DFT results

Cs2KFeF6 double perovskite, start: r²SCAN
functional: spin-polarised G0W0@r2SCAN (with PBE+U's spin-orbit coupling added)
QP gap E_g (G0W0/r2SCAN, with spin-orbit interaction): 6.58 eV
splitting between majority- and minority-spin CBMs in r²SCAN-based G0W0 with spin-orbit interaction: 2.19 eV
energy of the lowest unoccupied d level above the conduction band minimum (G0W0 on r2SCAN, with SOC): 0.00 eV

cubic perovskite AgNiF3, start: r²SCAN
functional: spin-polarised G0W0@r2SCAN (with PBE+U's spin-orbit coupling added)
QP gap E_g (G0W0/r2SCAN, with spin-orbit interaction): 3.39 eV
splitting between majority- and minority-spin CBMs in r²SCAN-based G0W0 with spin-orbit interaction: 0.00 eV
energy of the lowest unoccupied d level above the conduction band minimum (G0W0 on r2SCAN, with SOC): 2.70 eV

cubic perovskite SrMnO3, start: r²SCAN
functional: spin-polarised G0W0@r2SCAN (with PBE+U's spin-orbit coupling added)
QP gap E_g (G0W0/r2SCAN, with spin-orbit interaction): 2.14 eV
splitting between majority- and minority-spin CBMs in r²SCAN-based G0W0 with spin-orbit interaction: 0.00 eV
energy of the lowest unoccupied d level above the conduction band minimum (G0W0 on r2SCAN, with SOC): 0.00 eV

PbSb2O6-type MnSb2O6, start: r²SCAN
functional: spin-polarised G0W0@r2SCAN (with PBEsol+U's spin-orbit coupling added)
QP gap E_g (G0W0/r2SCAN, with spin-orbit interaction): 3.26 eV
splitting between majority- and minority-spin CBMs in r²SCAN-based G0W0 with spin-orbit interaction: 0.00 eV
energy of the lowest unoccupied d level above the conduction band minimum (G0W0 on r2SCAN, with SOC): 2.97 eV